DFT results

At the r2SCAN+rVV10 level, Cu3VS3 (P1) (remark: the magnetic order is undecided) shows a net moment per formula unit of 0.00 μB.
At the DFT (PBEsol) level, monoclinic TaZr$_3$LiN$_6$ (C2, monoclinic) shows a magnetic moment of 0.00 μB/formula unit.
According to HSE12, tetragonal Pd$_8$Mn (I4/mmm, tetragonal) has a magnetic moment per formula unit of 7.29 μB.
According to DFT (r2SCAN), MgCd2Se3 (Imm2) has a total spin moment of 0.00 μB/formula unit.